First-principles data

HSE06 run on Ba2 O6 Ru1 Ti1 (space group Fm-3m), initially in the Fm-3m phase finished: magnetic moment = 0.2 μB per atom
r²SCAN+U run on Fe2GaCrO6 (space group Pc) finished: magnetic moment = 0.0 μB per atom